First-principles data

With DFT-HSE06, we obtain for Cr1 Cs1 F6 Sr1 [Imma] a sizes of the largest moments within atomic spheres (Cr) of 2.42 μB. Calculations on Co1 O8 P2 V1 [P2_1/m] with DFT-HSE06 yield a sizes of the largest moments within atomic spheres (Co) of 2.60 μB and a sizes of the largest moments within atomic spheres (V) of 0.78 μB. Calculations on Ag1 Fe2 O8 Sr3 [Pmm2] with DFT-HSE06 yield a sizes of the largest moments within atomic spheres (Fe) of 3.61 μB. Calculations on AgZrGe2O7 [C2] with DFT-HSE06 yield a sizes of the largest moments within atomic spheres (Ag) of 0.53 μB. With DFT-HSE06, we obtain for Cr1 Mn2 O4 [C2/c] a sizes of the largest moments within atomic spheres (Mn) of 4.03 μB and a sizes of the largest moments within atomic spheres (Cr) of 2.46 μB. With DFT-HSE06, we obtain for Al2 Br8 Ni1 [C2/c] a sizes of the largest moments within atomic spheres (Ni) of 1.65 μB. With DFT-HSE06, we obtain for Mn1 O16 P4 Sn3 [Pm] a sizes of the largest moments within atomic spheres (Mn) of 4.23 μB. Calculations on Cl8 Cs1 Cu2 Sn1 [P-1] with DFT-HSE06 yield a sizes of the largest moments within atomic spheres (Cu) of 0.34 μB and a sizes of the largest moments within atomic spheres (Cl) of 0.11 μB. With DFT-HSE06, we obtain for Ni3Cr(PO4)4 [Pm] a sizes of the largest moments within atomic spheres (Cr) of 1.84 μB, a sizes of the largest moments within atomic spheres (Ni) of 1.67 μB and a sizes of the largest moments within atomic spheres (O) of 0.15 μB. Calculations on Ag3 Mn1 O4 [C2/m] with DFT-HSE06 yield a sizes of the largest moments within atomic spheres (Mn) of 2.72 μB, a sizes of the largest moments within atomic spheres (O) of 0.27 μB and a sizes of the largest moments within atomic spheres (Ag) of 0.21 μB. With DFT-HSE06, we obtain for F7 Li3 W1 [R3m] a sizes of the largest moments within atomic spheres (W) of 0.95 μB. With DFT-HSE06, we obtain for Cu2 Ni1 Te4 Zn1 [I-42m] a sizes of the largest moments within atomic spheres (Ni) of 1.16 μB. With DFT-HSE06, we obtain for Cu1 O6 Te1 Zn2 [P2_1/c] a sizes of the largest moments within atomic spheres (Cu) of 0.74 μB. Calculations on Ce2 La1 N4 Y1 [P2/m] with DFT-HSE06 yield a sizes of the largest moments within atomic spheres (Ce) of 0.90 μB. Calculations on Cs2 Po1 Se2 V1 [C2/m] with DFT-HSE06 yield a sizes of the largest moments within atomic spheres (V) of 0.85 μB. With DFT-HSE06, we obtain for Cr1 F5 Sr1 [P2_12_12_1] a sizes of the largest moments within atomic spheres (Cr) of 2.39 μB. Calculations on Ca3 Co1 Fe7 O24 Sr5 [Cm] with DFT-HSE06 yield a sizes of the largest moments within atomic spheres (Fe) of 3.54 μB, a sizes of the largest moments within atomic spheres (Co) of 2.91 μB and a sizes of the largest moments within atomic spheres (O) of 0.11 μB. With DFT-HSE06, we obtain for Li2SrYF8 [I-4] a sizes of the largest moments within atomic spheres (F) of 0.13 μB. Calculations on Mg1 O8 Rb1 S2 [P-3] with DFT-HSE06 yield a sizes of the largest moments within atomic spheres (O) of 0.15 μB. Calculations on Mo1 S2 Se2 Ta1 [P-6m2] with DFT-HSE06 yield a sizes of the largest moments within atomic spheres (Ta) of 0.35 μB. With DFT-HSE06, we obtain for Al1 F9 V2 [P-3m1] a sizes of the largest moments within atomic spheres (V) of 1.54 μB. Calculations on RaYb2Mn2O7 [I4/mmm] with DFT-HSE06 yield a sizes of the largest moments within atomic spheres (Mn) of 3.48 μB and a sizes of the largest moments within atomic spheres (Yb) of 0.98 μB. With DFT-HSE06, we obtain for Ce4 Pa1 S10 [I4/m] a sizes of the largest moments within atomic spheres (Ce) of 0.96 μB. Calculations on O6 Ra2 Ta1 Ti1 [I4/mmm] with DFT-HSE06 yield a sizes of the largest moments within atomic spheres (Ti) of 0.69 μB.